DFT results

When Y2AlGaO4S2 (I4mm, no. 107) is calculated with r²SCAN+rVV10, the ΔEf is -2.89 eV/atom.
We ran LDA on KRbO2 (Imm2, no. 44) and found that its ΔEf is -1.50 eV/atom.
When ZrRuTe (F-43m) is calculated with LDA, the ΔEf is -0.74 eV/atom.
We ran PBEsol on TaNb2As (I-4) and found that its ΔEf is -0.44 eV/atom.
When NaTlSr2Br6 (R3) is calculated with r²SCAN+rVV10, the ΔEf is -1.95 eV/atom.
When ZnSnPAs (I2_12_12_1, no. 24) is calculated with rMS-RPBEl (remark: doubtful: it includes the strain energy of another functional's geometry), the ΔEf is -0.16 eV/atom.
When Ag2SiS3 (P21/c) is calculated with HSE06, the ΔEf is -0.48 eV/atom.
We ran r2SCAN on Sr3SmRhO6 (R-3c, no. 167) and found that its ΔEf is -2.77 eV/atom.